Simulation summary

BiAuCs2 (space group Cmcm) by DFT (PBE) -> total magnetic moment per formula unit 0.00 μB
Co2Al5 (space group P63/mmc) by PBE0 -> total magnetic moment per formula unit 0.00 μB
Pd5Ni6Ge6 (space group Amm2) by r2SCAN meta-GGA -> magnetic moment per formula unit 0.00 μB
Fe6Co7Ni10Si7O40 (space group P1) by r2SCAN meta-GGA (remark: the magnetic order is undecided) -> magnetic moment 17.00 μB per formula unit
V2Bi5O12 (space group C2) by r2SCAN+U -> magnetic moment per formula unit 0.00 μB
V2TiB6 (space group Cmmm) by DFT (PBEsol) -> magnetic moment per formula unit 0.00 μB
(C6H8ON5)(NO3) (space group P-1) by r2SCAN+rVV10 -> net moment 0.00 μB/formula unit
half-Heusler PdErSb by r2SCAN meta-GGA (remark: other calculations of this phase find no net moment) -> magnetic moment per formula unit 2.92 μB
cesium sodium lanthanum bromide (space group I4/m) by r2SCAN meta-GGA -> total magnetic moment per formula unit 0.00 μB
Bi2Ca (space group Cmmm) by r2SCAN+rVV10 -> net moment 0.00 μB/formula unit
CoW3 (space group Pm-3n) by TM (remark: another spin order may be lower) -> total spin moment 1.53 μB per formula unit
BiFe6O26P6 (space group Pm) by r2SCAN+U -> magnetic moment per formula unit 0.00 μB
AlHfO5B (space group C2/c) by r2SCAN meta-GGA -> total magnetic moment 0.00 μB/formula unit
CrFeCu4Ge2 (space group R-3m) by DFT (PBE) (remark: another spin order may be lower) -> magnetic moment 6.60 μB/formula unit
FeCr2Li3O6 (space group C2/m) by PBE+U -> total magnetic moment 0.00 μB/formula unit
MnCu2N2 (space group P-3m1) by HSE06 hybrid DFT (remark: another spin order may be lower) -> magnetic moment per formula unit 2.81 μB
SrZnGeO4 (space group I-4) by HSE06 hybrid DFT -> net moment 0.00 μB/formula unit
IrZnF6 (space group R-3) by HSE06 hybrid DFT -> total magnetic moment 1.00 μB/formula unit
MoCr6Ba4O16 (space group Fmm2) by PBE+U -> net magnetic moment per formula unit 0.00 μB
diiron trioxide (space group R-3c) by WC (remark: other calculations of this phase find no net moment) -> total magnetic moment 2.00 μB/formula unit
HfCrBaO6 (space group P21/m) by r2SCAN meta-GGA -> magnetic moment 0.00 μB/formula unit
Ca2CrO3Br (space group P4/nmm) by PBEsol+SOC (remark: not the ground state) -> net moment per formula unit 3.00 μB
KBaInSb2 (space group Ima2) by HSE06 hybrid DFT -> total magnetic moment 0.00 μB per formula unit
ZnCdMg2Se4 (space group I-42m) by r2SCAN meta-GGA -> net moment 0.00 μB per formula unit
AsTe2 (space group C2/m) by vdW-DF-cx -> magnetic moment 0.00 μB/formula unit
Sn2V2S3Se5 (space group Cm) by r2SCAN+D3(BJ) (remark: another spin order may be lower) -> magnetic moment 2.08 μB per formula unit
Al3CoRh2 (space group P4/mmm) by WC (remark: doubtful: the smearing may have much effect on the result) -> total magnetic moment 0.15 μB/formula unit
SnPd6Y (space group Fm-3m) by r2SCAN meta-GGA -> net moment 0.00 μB/formula unit
Sn3U (space group Pm-3m) by DFT (PBE) -> total spin moment 0.00 μB/formula unit
Na2AgCuCl5 (space group Cmc21) by r2SCAN+U -> net magnetic moment 1.00 μB/formula unit
Ir4CoLa2P3 (space group P-4m2) by r2SCAN meta-GGA -> magnetic moment per formula unit 2.51 μB
Mn2NiMoO6 (space group R3) by r2SCAN-L (remark: doubtful) -> total spin moment per formula unit 7.95 μB